First-principles data

BaNp₆F₂₅ (barium neptunium fluoride) (R-3m, no. 166) | r²SCAN+U | F 2p electron count per atom (filled states) 5.5 | occupied F 2p band centre relative to EF -5.43 eV
NbCuGe (niobium copper germanide) (P4/nmm, no. 129) | DFT (r2SCAN) | Nb 4d electron count per atom (filled states) 4.4 | occupied Nb 4d band centre relative to EF -2.60 eV | Cu 3d electron count per atom (filled states) 9.7 | occupied Cu 3d band centre relative to EF -3.88 eV | Ge 4s electron count per atom (filled states) 1.3 | occupied Ge 4s band centre relative to EF -10.07 eV
Chevrel phase Mo₆Se₈Tm | DFT (r2SCAN) | Tm 5d electron count per atom (filled states) 1.7 | Mo 4d electron count per atom (filled states) 5.2 | occupied Mo 4d band centre relative to EF -2.47 eV | Se 4p electron count per atom (filled states) 4.4 | occupied Se 4p band centre relative to EF -3.60 eV
Al₃Cu₂FeHfZr₂ (Amm2, no. 38) | DFT (r2SCAN) | Cu 3d electron count per atom (filled states) 9.6 | occupied Cu 3d band centre relative to EF -3.60 eV | Al 3p electron count per atom (filled states) 2.5 | occupied Al 3p band centre relative to EF -2.94 eV
Ba₂YO₄ (barium yttrium oxide) (I4/mmm, no. 139) | DFT (r2SCAN) | Ba 5p electron count per atom (filled states) 5.9 | occupied Ba 5p band centre relative to EF -10.88 eV | Y 4d electron count per atom (filled states) 1.4 | occupied Y 4d band centre relative to EF -1.97 eV | O 2p electron count per atom (filled states) 5.1 | occupied O 2p band centre relative to EF -1.27 eV
Ni-Pd compound NiPd₂ (I4/mmm, no. 139) | DFT (r2SCAN) | Ni 3d electron count per atom (filled states) 8.7 | occupied Ni 3d band centre relative to EF -2.14 eV | Pd 4d electron count per atom (filled states) 9.3
FeC6N2H4Br2 (Pmc21) | r²SCAN+rVV10 | H 1s electron count per atom (filled states) 0.6 | occupied H 1s band center relative to the valence band maximum -7.33 eV | Br 4p electron count per atom (filled states) 5.6 | occupied Br 4p band center relative to the valence band maximum -2.87 eV
C₇H₇KO₆S (P-1, no. 2) | r²SCAN+rVV10 | K 3p electron count per atom (filled states) 6.0 | occupied K 3p band center relative to the valence band maximum -11.18 eV | H 1s electron count per atom (filled states) 0.6 | occupied H 1s band center relative to the valence band maximum -5.98 eV | C 2p electron count per atom (filled states) 2.7 | occupied C 2p band center relative to the valence band maximum -4.46 eV